Formula & Space group & Theory & K_0 [GPa] \\
\hline
HfZr₂N₃ & P-3m1, trigonal & r2SCAN meta-GGA & 268 \\